r2SCAN+rVV10 run on monoclinic BiSr4AsI2 [P2/m] finished: conduction-band effective mass along b = 0.38 m_0, electron mass 3° off the [101] direction = 0.40 m_0, electron mass 3° off the [10−1] direction = 0.46 m_0
r2SCAN+U run on monoclinic CuV3P4O16 [Pm] finished: conduction-band effective mass along b = 1.5 m_0, electron m* (∥ a) = 3.0 m_0
r2SCAN+U+rVV10 run on K2AgVCl6 [C2/m] finished: conduction-band effective mass along b = 2.8 m_0, electron m* (∥ a) = 37 m_0
r2SCAN+U run on monoclinic W3Ce2O12 [C2/c] finished: electron effective mass along a direction 6° from [001] = 2.2 m_0, conduction-band effective mass along b = 2.8 m_0, electron effective mass at 6° from the normal to the bc plane = 4.1 m_0
r2SCAN+rVV10 run on monoclinic MoO3 [Pc] finished: c-axis electron effective mass = 0.59 m_0, conduction-band effective mass along b = 1.1 m_0
r2SCAN+rVV10 run on monoclinic NpY2Rb3Te6 [C2/m] finished: me* (2° from [100]) = 0.41 m_0, conduction-band effective mass along b = 0.51 m_0, electron effective mass along a direction 2° from the reciprocal axis c* = 0.76 m_0
r2SCAN+rVV10 run on triclinic C26H20B2F8N8Pd [P-1] finished: electron mass 9° off the [10−1] direction = 4.8 m_0, effective mass of electrons (15° from the normal to the a–c plane) = 25 m_0
r2SCAN+rVV10 run on monoclinic C7H13CoN6 [P21/m] finished: me* (9° from [100]) = 4.0 m_0, electron effective mass along a direction 9° from the reciprocal axis c* = 9.8 m_0, conduction-band effective mass along b = 19 m_0